{"compound": "Cs6HBr2Cl3", "space_group": "C2/m", "method": "hybrid DFT (HSE06)", "calculated minimum direct band gap [eV]": 4.40, "calculated band gap with SOC [eV]": 4.20}
{"compound": "Li6Mn2N2OS", "space_group": "P4bm, no. 100", "method": "hybrid DFT (HSE06)", "calculated minimum direct band gap [eV]": 2.12}
{"compound": "As2GeSr", "space_group": "I-42d, no. 122", "method": "r2SCAN+rVV10", "calculated minimum direct band gap [eV]": 0.90}
{"compound": "AgBrH3N", "space_group": "P2_1/m, no. 11", "method": "GW (G0W0@r2SCAN)", "calculated minimum direct band gap [eV]": 4.59, "Z(VBM)": 0.79, "quasiparticle weight at the conduction band minimum": 0.83, "calculated band gap with SOC [eV]": 4.33, "calculated E_g^dir (with SOC) [eV]": 4.56}